* Hf2Zr2NbN5 (hafnium zirconium niobium nitride) in I4mm, tetragonal: PBEsol volume 11.4 Å³/atom
* ordered W0.75Mo0.25O3 in I4mm, tetragonal, +1% biaxial strain in the (110) plane: r2SCAN volume 14.2 Å³/atom